Simulation summary

At the PBEsol level, Co$_2$V$_2$Zr (space group I4/mmm, No. 139) shows a unit cell volume of 142.6 Å³ and a number of atoms in the cell of 10.

At the r²SCAN+rVV10 level, BiBrCdSe$_2$ (space group C2/m, No. 12) shows a conventional cell volume (20 atoms) of 544.8 Å³.

According to PBEsol, CuAu-ordered AgInSe2 (space group P-4m2) has a cell volume (Z = 1) of 109.1 Å³ and a volume per atom of 27.26 Å³.

At the r2SCAN level, 14H-CSi shows a unit cell volume (Z = 14) of 289.1 Å³ and a volume per atom of 10.32 Å³.

According to LDA, zinc-blende BiGa (space group F$\bar{4}$3m, No. 216) has a volume of the conventional unit cell (Z = 4) of 244.7 Å³ and a volume per atom of 30.59 Å³.

According to MACE-MPA-0+D3(BJ) (machine-learned potential), Ag$_4$Ge$_2$HgO$_7$ (space group Cc, No. 9) has a unit cell volume of 833.2 Å³, a number of formula units Z of 4 and a volume per atom of 14.88 Å³.

According to revPBE+D3(BJ), As$_2$S$_3$ (space group C2/m, No. 12) has a cell volume (Z = 4) of 387.1 Å³.

According to r2SCAN, Ga$_5$Mn$_2$Ti (space group I4/mmm, No. 139) has a unit cell volume (Z = 2) of 233.9 Å³.

According to PBE, TiVO4 (space group Cmmm) has a unit-cell volume of 124.2 Å³ and a number of formula units Z of 2.

At the r²SCAN+rVV10 level, NpPuS$_4$Tl$_2$ (space group P2/m, No. 10) shows a volume of the conventional unit cell (8 atoms) of 216.2 Å³.

According to r²SCAN+U, Tl2MnF5 (space group P4/mmm) has a volume of the unit cell of 149.8 Å³ and a number of formula units Z of 1.

At the r²SCANh level, O$_{10}$Sn$_4$Ti (space group P$\bar{1}$, No. 2) shows a unit cell volume of 348.9 Å³, a number of formula units Z of 2 and a volume per atom of 11.63 Å³.

According to LDA, chalcopyrite CuInS2 (space group I-42d) has a volume of the unit cell (16 atoms) of 321.8 Å³.

According to SevenNet-l3i5 (machine-learned potential), YPd (space group Cmcm) has a unit cell volume (Z = 4) of 181.6 Å³.

At the MACE-MPA-0 (machine-learned potential) level, MgO$_2$Zn (space group P3m1, No. 156) shows a cell volume of 49.04 Å³ and a number of formula units Z of 1.

At the r2SCAN level, CePtSi$_2$ (space group P4/nmm, No. 129) shows a unit cell volume of 161.3 Å³ and a number of formula units Z of 2.

According to r2SCAN, As$_4$Ba$_2$MoSn (space group P$\bar{1}$, No. 2) has a unit cell volume (16 atoms) of 472.6 Å³.

At the LDA level, Rb3CuI2 (space group Immm) shows a cell volume V of 519.5 Å³ and a number of formula units Z of 2.

At the PBEsol level, monoclinic O$_2$Zr (space group P2$_1$/c, No. 14) shows a cell volume (12 atoms) of 139.5 Å³.

According to optB88-vdW, SSe$_2$ (space group P1, No. 1) has a cell volume V (3 atoms) of 77.31 Å³.

At the r2SCAN level, CaCu$_2$S$_2$Se$_2$Si (space group Fmm2, No. 42) shows a unit-cell volume of 675.0 Å³, a number of formula units Z of 4 and a volume per atom of 21.09 Å³.

At the HSE06 level, PbF3 (space group Fm-3m) shows a unit-cell volume of 733.0 Å³, a number of formula units Z of 8 and a volume per atom of 22.91 Å³.

According to MACE-MPA-0+D3(BJ) (machine-learned potential), BiO$_4$Sb (space group I4$_1$/a, No. 88) has a unit-cell volume of 328.2 Å³ and a number of formula units Z of 4.

According to PET-OMat-S+D3(BJ) (machine-learned potential), BiSbTe3 (space group Cm) has a unit-cell volume of 1317 Å³ and a number of formula units Z of 8.

At the r²SCAN-L level, CoSn (space group Pm$\bar{3}$m, No. 221) shows a unit-cell volume of 31.21 Å³ and a number of atoms in the cell of 2.

According to HSE06, AlLiO$_7$P$_2$ (space group P2$_1$, No. 4) has a unit cell volume (22 atoms) of 242.0 Å³.

According to HISS, Al$_5$Ni$_2$Pt (space group I4/mmm, No. 139) has a unit cell volume (16 atoms) of 210.0 Å³.

At the r2SCAN level, Al$_2$Co (space group Cmcm, No. 63) shows a unit cell volume of 151.5 Å³, a number of atoms in the cell of 12 and a volume per atom of 12.63 Å³.

At the r²SCAN+rVV10 level, NbO$_3$Ra (space group Pm$\bar{3}$m, No. 221) shows a cell volume V of 70.55 Å³, a number of atoms in the cell of 5 and a volume per atom of 14.11 Å³.

According to LDA+U, rutile F$_2$Ni has a volume of the conventional unit cell (Z = 2) of 63.28 Å³ and a volume per atom of 10.55 Å³.

At the r2SCAN level, Hf$_2$N$_4$NbSc (space group Cmmm, No. 65) shows a unit cell volume (16 atoms) of 180.2 Å³.

According to r2SCAN, Ge$_3$HfZr$_4$ (space group I4/mcm, No. 140) has a cell volume of 623.4 Å³ and a number of formula units Z of 4.